Simulation summary

r2SCAN predicts that HfFeGe2 (#129) has an electric field gradient Vzz at Hf of -3.89 ×10²¹ V/m², a ηQ(Hf) of 0.00, a magnitude of the Hf quadrupole coupling constant of 317 MHz, a highest Hf NQR frequency of 67.9 MHz, an electric field gradient Vzz at Fe of 3.28 ×10²¹ V/m² and a ηQ(Fe) of 0.00.
r2SCAN predicts that Nb5ZnSn3 (#193) has an electric field gradient Vzz at Zn of -0.57 ×10²¹ V/m², a ηQ(Zn) of 0.00, a magnitude of the Zn quadrupole coupling constant of 1.68 MHz, a highest Zn NQR frequency of 0.504 MHz, an electric field gradient Vzz at Sn of 8.04 ×10²¹ V/m² and a ηQ(Sn) of 0.81.
r2SCAN gives rhombohedral GaMo4Se8 an electric field gradient Vzz at Ga of 0.60 ×10²¹ V/m², a ηQ(Ga) of 0.00, a magnitude of the Ga quadrupole coupling constant of 2.50 MHz and a highest Ga NQR frequency of 1.25 MHz.
r2SCAN gives CaHf4N6 (#63) an electric field gradient Vzz at Ca of 3.71 ×10²¹ V/m², a ηQ(Ca) of 0.09, a magnitude of the Ca quadrupole coupling constant of 3.66 MHz and a highest Ca NQR frequency of 0.783 MHz.
r2SCAN gives La6Ir3Se (#11) an electric field gradient Vzz at Se of 2.52 ×10²¹ V/m² and a ηQ(Se) of 0.92.
r2SCAN gives AgAu6Sn (#187) an electric field gradient Vzz at Sn of 4.72 ×10²¹ V/m² and a ηQ(Sn) of 0.00.
r2SCAN+rVV10 gives K2ScNpSe4 (#10) an electric field gradient Vzz at Sc of 0.75 ×10²¹ V/m², a ηQ(Sc) of 0.61, a magnitude of the Sc quadrupole coupling constant of 3.97 MHz and a highest Sc NQR frequency of 0.817 MHz.
r2SCAN+rVV10 gives Cs2NaRhCl6 (#225) an electric field gradient Vzz at Cs of 0.00 ×10²¹ V/m², an electric field gradient Vzz at Na of 0.00 ×10²¹ V/m², an electric field gradient Vzz at Rh of 0.00 ×10²¹ V/m², an electric field gradient Vzz at Cl of 19.6 ×10²¹ V/m², a ηQ(Cl) of 0.00 and a magnitude of the Cl quadrupole coupling constant of 38.8 MHz.
r2SCAN predicts that Mn2Ge (I4/mmm) has an electric field gradient Vzz at Ge of -3.55 ×10²¹ V/m², a ηQ(Ge) of 0.00, a magnitude of the Ge quadrupole coupling constant of 16.8 MHz and a highest Ge NQR frequency of 2.80 MHz.
r2SCAN predicts that K2SrTiO4 (#31) has an electric field gradient Vzz at K of -3.05 ×10²¹ V/m², a ηQ(K) of 0.72, a magnitude of the K quadrupole coupling constant of 4.45 MHz, a highest K NQR frequency of 2.41 MHz, an electric field gradient Vzz at Sr of 3.53 ×10²¹ V/m² and a ηQ(Sr) of 0.26.
r2SCAN+U+rVV10 gives NaPbCrCl6 (#163) an electric field gradient Vzz at Na of 0.124 ×10²¹ V/m², a ηQ(Na) of 0.00, a magnitude of the Na quadrupole coupling constant of 0.311 MHz, a highest Na NQR frequency of 0.156 MHz, an electric field gradient Vzz at Pb of 11.3 ×10²¹ V/m² and a ηQ(Pb) of 0.00.
r2SCAN gives LaMgIn2Al (#119) an electric field gradient Vzz at La of 5.65 ×10²¹ V/m², a ηQ(La) of 0.00, a magnitude of the La quadrupole coupling constant of 28.2 MHz, a highest La NQR frequency of 6.03 MHz, an electric field gradient Vzz at Mg of -1.04 ×10²¹ V/m² and a ηQ(Mg) of 0.00.
r2SCAN gives La2FeAuN (#123) an electric field gradient Vzz at N of -0.56 ×10²¹ V/m², a ηQ(N) of 0.01, a magnitude of the N quadrupole coupling constant of 0.276 MHz and a highest N NQR frequency of 0.208 MHz.
r2SCAN predicts that TiMo2Cr2 (#63) has an electric field gradient Vzz at Ti of 0.24 ×10²¹ V/m², a ηQ(Ti) of 0.58, a magnitude of the Ti quadrupole coupling constant of 1.44 MHz and a highest Ti NQR frequency of 0.297 MHz.
r2SCAN predicts that TiInBi (#70) has an electric field gradient Vzz at Ti of -3.10 ×10²¹ V/m², a ηQ(Ti) of 0.54, a magnitude of the Ti quadrupole coupling constant of 18.5 MHz, a highest Ti NQR frequency of 3.85 MHz, an electric field gradient Vzz at In of 28.7 ×10²¹ V/m² and a ηQ(In) of 0.89.
r2SCAN gives alpha-strontium phosphate an electric field gradient Vzz at P of -0.87 ×10²¹ V/m² and a ηQ(P) of 0.00.